r2SCAN run on TiNb2AuN in P4/mmm finished: formation enthalpy = -0.78 eV/atom
r²SCAN+rVV10 run on C3H7N3O4S in P2_1/c finished: formation enthalpy = -0.49 eV/atom